Formula & Symmetry & Theory & Result & lab value \\
\hline
CoF3 (cobalt trifluoride) & No. 140 & DFT-HSE06 & max abs(m) in Co atomic spheres 3.17 μB & CoF3 (rhombohedral VF3 type, R-3c): ordered moment = 4.4 μB (for Co, neutron diffraction) \\
Ba5Y intermetallic & No. 123 & DFT-r2SCAN & ρ 3.60 g/cm^3 & - \\